Q: What does HSE06 give for Mg2Cd2TeSe3 (P1)?
A: The conventional cell volume is 233.8 Å³ and the number of atoms in the cell is 8.

Q: What does PBEsol give for BaRa2Al3Si3H3 (R3)?
A: The conventional cell volume (hexagonal axes, Z = 3) is 764.0 Å³ and the volume per atom is 21.22 Å³.